r²SCAN gives tetragonal RuCu₂YCeSr₂O₁₀ in I4mm a magnetic moment of 0.00 μB/formula unit.
r²SCAN gives orthorhombic AlReMo₂Si₅ in Fmm2 a magnetic moment of 0.00 μB/formula unit.
HSE gives β-Ga₂Se₃ a magnetic moment of 0.00 μB/formula unit.
GGA-PBE predicts that tetragonal Ba₃SiO₅ in I4/mcm has a magnetic moment of 0.00 μB/formula unit.
HSE06+D3(BJ) gives trigonal Nb₂Cu₃S₈ in P3̄m1 (remark: another spin order may be lower) a magnetic moment of 3.00 μB/formula unit.
r²SCAN predicts that trigonal V₂STe₂ in P3m1 has a magnetic moment of 0.00 μB/formula unit.
r²SCAN predicts that monoclinic Hf₂BiPrO₇ in P2₁ (remark: 4f moments left out) has a magnetic moment of 0.00 μB/formula unit.
HSE gives orthorhombic FeSbO₄ in Cmmm a magnetic moment of 0.00 μB/formula unit.